- Pd2CuSn in I4/mmm, no. 139: r2SCAN unit cell volume 123.0 Å³, number of atoms in the cell 8
- mu-Ta7Co6: r2SCAN unit cell volume (hexagonal axes) 549.2 Å³, number of formula units Z 3
- RbAlBiH in P3m1, no. 156: MACE-MPA-0 (machine-learned potential) unit cell volume (4 atoms) 115.2 Å³
- CoNi4Cu3 in P1, no. 1: r2SCAN unit cell volume 87.01 Å³, number of atoms in the cell 8, volume per atom 10.88 Å³
- Sc2ZrAs3 in I4/mmm, no. 139: PBEsol unit cell volume (12 atoms) 237.3 Å³, volume per atom 19.77 Å³
- ZnZrI6 in R3: PBE+D3(BJ) unit cell volume (hexagonal axes, 24 atoms) 870.2 Å³
- Hf12PbGe4C6Bi in P-6, no. 174: LDA unit cell volume (24 atoms) 379.2 Å³
- ordered Ba0.5Sr1.5Zn in C2/m, no. 12: r2SCAN unit cell volume 1023 Å³, number of atoms in the cell 24
- B11 TiAg in P4/nmm, no. 129: PBE+rVV10L unit cell volume 68.71 Å³, number of formula units Z 2
- Nb3Se in Pm-3n: r2SCAN unit cell volume (8 atoms) 135.9 Å³
- Ti2CoCu in P4/mmm, no. 123: r2SCAN (remark: doubtful) unit cell volume (4 atoms) 55.58 Å³
- Ca2AlVO6 in C2/m: r2SCAN unit cell volume (Z = 2) 205.2 Å³, volume per atom 10.26 Å³